Computed values

formula & system & theory & mobility of electrons along the most favourable axis, calculated with full matrix elements [cm² V⁻¹ s⁻¹] & in-plane (basal) mobility of electrons in a uniaxial crystal [cm² V⁻¹ s⁻¹] & mobility of electrons along the unique axis c of a uniaxial crystal [cm² V⁻¹ s⁻¹] & electron weighted mobility μ$_w$ (mobility × DOS mass^(3/2)) [cm² V⁻¹ s⁻¹] & electron momentum scattering time [fs] & n-type Seebeck coefficient magnitude predicted by that model for 10¹⁸ carriers/cm³ [μV K⁻¹] \\
\hline
CdI2-type germanium diiodide & carriers: electrons & PBEsol, with HSE06's band energies & 92 & 92 & 36 & 19 & 13 & 370 \\